* hcp Os: DFT (PBE) volume of the unit cell (2 atoms) 28.26 Å³
* CuZnInSe3 in Cm: MACE-MPA-0 (machine-learned potential) volume of the unit cell 596.1 Å³, number of atoms in the cell 24
* Be2GaGeSiN5 in C222_1: r2SCAN meta-GGA volume of the unit cell (40 atoms) 370.4 Å³, volume per atom 9.260 Å³
* Hf3Ni3Sb4 in I-43d: r2SCAN meta-GGA volume of the unit cell (40 atoms) 740.0 Å³, volume per atom 18.50 Å³